When In5CoCa (P4/mmm, No. 123) is calculated with DFT (r2SCAN), the cell volume V is 158.0 Å³, the number of formula units Z is 1 and the volume per atom is 22.57 Å³.

When Pt5Y2P2 (P4/mmm, No. 123) is calculated with DFT (r2SCAN), the cell volume V is 152.5 Å³ and the number of atoms in the cell is 9.

When InPdF6 (P2/c, No. 13) is calculated with DFT-PBEsol, the cell volume V is 228.1 Å³ and the number of formula units Z is 2.

When Ga2PSb (Pmn21, No. 31) is calculated with vdW-DF2, the cell volume V (8 atoms) is 218.9 Å³ and the volume per atom is 27.36 Å³.

When Na3BrI2 (I4/mmm, No. 139) is calculated with DFT-PBEsol, the cell volume V is 368.9 Å³ and the number of formula units Z is 2.

We ran EAM (force field) on Al5CoFe4 (P4/mmm, No. 123) and found that its cell volume V (Z = 1) is 133.3 Å³.

We ran HISS on Y3LaO6 (Cm, No. 8) and found that its cell volume V (20 atoms) is 282.8 Å³ and its volume per atom is 14.14 Å³.

When InO (Immm, No. 71) is calculated with DFT (r2SCAN), the cell volume V (8 atoms) is 146.4 Å³ and the volume per atom is 18.30 Å³.

We ran DFT (LDA) on Hf2Zr2O (P-3m1) and found that its cell volume V is 88.27 Å³ and its number of formula units Z is 1.

When Rh2Re (Cmcm, No. 63) is calculated with DFT (r2SCAN), the cell volume V (12 atoms) is 166.5 Å³.

When W5Nb (P-3m1, No. 164) is calculated with DFT (LDA), the cell volume V is 94.07 Å³ and the number of formula units Z is 1.

We ran DFT-PBEsol on Ga5InSb3As3 (Pmm2, No. 25) and found that its cell volume V (Z = 1) is 317.3 Å³.

We ran MACE-MPA-0 (machine-learned potential) on SiZr2SnO8 (Amm2, No. 38) and found that its cell volume V (24 atoms) is 271.3 Å³.

When MoFeSr2O6 (P4/mmm, No. 123) is calculated with DFT-PBEsol, the cell volume V is 120.5 Å³ and the number of atoms in the cell is 10.

We ran DFT (r2SCAN) on PdTiSi (Pnma, No. 62) and found that its cell volume V (12 atoms) is 176.3 Å³.

When ZnBaO2 (Pna21, No. 33) is calculated with hybrid DFT (HSE06), the cell volume V (16 atoms) is 275.3 Å³ and the volume per atom is 17.20 Å³.